DFT results

Y2Pt4Al3 (Cmce) by DFT-r2SCAN => mean Bader atomic volume of yttrium 14.4 Å³, mean Bader atomic volume of platinum 27.8 Å³, mean Bader atomic volume of aluminum 6.6 Å³
Be4SeTe3 (I-42m), temperature: 300 by Boltzmann equation in r2SCAN => κ_l,avg at room temperature (r²SCAN) 39.7 W/(m K), lattice contribution to the thermal conductivity along the least conducting axis at room temperature, calculated by solving the BTE with the r²SCAN functional 38.99 W/(m K), highest-to-lowest directional ratio of lattice thermal conductivity κ_l at room temperature obtained by solving the BTE with r2SCAN force constants 1.03, r2SCAN Boltzmann-equation mean phonon linewidth relative to frequency at room temperature 0.29 %, r2SCAN BTE coherent share of κ_lat at room temperature 0.30 %
PdS3Si (Pbam), non-spin-polarized by rev-vdW-DF2 => calculated E_g (direct) 1.39 eV
Cl6GeLi2Sn (R3) by r2SCAN+rVV10 => calculated minimum direct band gap with spin-orbit coupling 4.16 eV
Y3In (Pm-3m) by DFT-r2SCAN => Y 4d partial density of states at the Fermi level per eV per Y atom 0.75, In 5s partial density of states at the Fermi level per eV per In atom 0.005, In 5p partial density of states at the Fermi level per eV per In atom 0.18
Sr-Pd-Al compound Sr2Pd4Al3 (Cmce) by DFT-r2SCAN => Re(ε) at 633 nm -6.6, imaginary part of the relative permittivity at 633 nm 12
Ba2HfTe2S2 (I4/mmm) by r2SCAN + spin-orbit coupling (remark: The undoped crystal's own electrons and holes change the coefficient by 10 μV/K or more up to 10¹⁸ per cm³ at 300 K, up to 10¹⁹ at 600 K and up to 10²⁰ at 900 K, and the second set's often at heavier doping and lower temperature too. Those values, of which some even have their sign reversed, hang on the gap, and on giving electrons and holes the same relaxation time. r2SCAN usually makes a gap too narrow. HSE06 gives these bands a gap of 0.56 eV) => intrinsic Seebeck coefficient at room temperature -108 μV K⁻¹, intrinsic Seebeck coefficient at 600 K -83 μV K⁻¹, intrinsic Seebeck coefficient at 900 K -77 μV K⁻¹
Ca-Y-Ag compound Ca2YAg (P4mm) by DFT-r2SCAN => intraband plasma frequency 2.92 eV, √⟨v_F²⟩ 4.31 ×10⁵ m/s, product of resistivity and mean free path 26.4 ×10⁻¹⁶ Ω m², lowest free-carrier plasma energy 2.76 eV, largest principal plasma frequency 2.99 eV, ρλ along the most favorable axis 26.1 ×10⁻¹⁶ Ω m²
rubidium potassium chromium chloride Rb3KCr2Cl9 (P-3m1) by r2SCAN+U+rVV10 => E_above_hull 48 meV per atom, density ρ 2.90 g cm⁻³
scandium platinum carbide Sc3PtC (Pm-3m) by DFT-r2SCAN => DOS at the Fermi level 0.81 per eV per atom
LaO2SSc (P4mm) by DFT-r2SCAN => average longitudinal optical (LO) phonon energy 61 meV
lanthanum gold antimonide LaAuSb2 (P4/nmm), (1 0 0) facet, LaAuSb2 termination above LaAuSb2 by r2SCAN+rVV10 => mean in-plane tensile surface stress 0.2 N/m
C9H6N12S4Zn4 (R3m) by r2SCAN+rVV10 => density ρ 2.45 g cm⁻³
barium gold zinc germanide BaAuZn2Ge (I4mm) by PBEsol + spin-orbit coupling => temperature coefficient of resistance (TCR) at room temperature 0.35 % per K, specific electrical resistance at 77 K 4.2 μΩ-cm, lowest 8 nm nanowire resistivity among the three axes at room temperature 31 μΩ-cm, electronic mean free path λ at room temperature weighted by contribution to the current 8.4 nm, Drude lifetime τ_D at room temperature 9.9 fs, electronic contribution to the thermal conductivity at room temperature (Wiedemann–Franz law) 36 W/(m K)
Hf-Mo compound HfMo4 (R-3m) by DFT-HSE06 => DOS near E_F (about ±0.2 eV) 0.368 states/eV per atom, G_VRH 98.84 GPa, Hill Young's modulus E_H 260.3 GPa, C11 360.0 GPa, C12 168.5 GPa, C13 189.2 GPa
indium tin telluride In2Sn2Te5 (C2/m) by r2SCAN+rVV10 => bulk-to-shear modulus ratio 2.28, longitudinal sound velocity 2.62 km/s, sound velocity v_T (shear mode) 1.38 km/s, Debye velocity 1.54 km/s, Debye temperature θ_D 139 K, κ_L,min 0.27 W/(m K)